Computed values

Within DFT (r2SCAN), interstitial O in Zr3Ta2C5 (space group R-3m) is found to have a Δμ_tot of the cell upon incorporation of a single O atom of 0.00 μB.